Calculated properties

| crystal | symmetry | method | remark | result |
|---|---|---|---|---|
| Zr5VN6 | P-3m1 | LDA | not the ground state; doubtful | unit cell volume 133.0 Å³; number of formula units Z 1 |
| tetragonal GdRu₂Si₂ | I4/mmm, no. 139 | PET-OMat-S (machine-learned potential) | - | cell volume V 169.7 Å³; number of formula units Z 2 |
| monoclinic GaAlO3 | C2/m | r²SCAN | - | unit cell volume (20 atoms) 196.8 Å³; volume per atom 9.840 Å³ |
| cubic MgNb₆In | Pm3̄, no. 200 | r²SCAN | - | unit cell volume (Z = 1) 148.0 Å³ |
| tetragonal Sr₄BaS₅ | I4/mmm, no. 139 | PBEsol | - | volume of the conventional unit cell 556.1 Å³; number of formula units Z 2 |
| orthorhombic NbMo₄Si | Amm2, no. 38 | PBEsol | - | unit cell volume (12 atoms) 181.4 Å³; volume per atom 15.12 Å³ |
| cubic ZrNi₃B | Pm3̄m, no. 221 | r²SCAN | - | conventional cell volume (Z = 1) 59.63 Å³ |
| cubic IrRhZnSi | F4̄3m, no. 216 | r²SCAN | - | unit cell volume (16 atoms) 207.2 Å³; volume per atom 12.95 Å³ |
| tetragonal Ba₄CuAuBi₂ | P4/mmm, no. 123 | BEEF-vdW | - | cell volume (Z = 1) 300.9 Å³; volume per atom 37.61 Å³ |
| L12 MnPd₃ | Pm3̄m, no. 221 | r²SCAN | - | cell volume V (4 atoms) 59.40 Å³ |
| TiMoSi2 | Pnma | r²SCAN | - | unit cell volume 694.1 Å³; number of atoms in the cell 48 |
| monoclinic MgSnS₃ | C2/c, no. 15 | r²SCAN | - | unit cell volume (40 atoms) 917.0 Å³ |
| monoclinic ScAgBr₄ | P2/m, no. 10 | PET-OMat-S+D3(BJ) (machine-learned potential) | - | cell volume V 168.1 Å³; number of formula units Z 1 |
| cubic Be₃PbS₄ | P4̄3m, no. 215 | PBEsol | - | conventional cell volume (8 atoms) 148.4 Å³ |
| ferroelectric NaNO₂ | - | SevenNet-0 (machine-learned potential) | - | unit-cell volume 110.7 Å³; number of formula units Z 2; volume per atom 13.84 Å³ |
| PbCaZrSnO6 | F-43m | SevenNet-l3i5 (machine-learned potential) | - | volume of the unit cell 567.9 Å³; number of formula units Z 4 |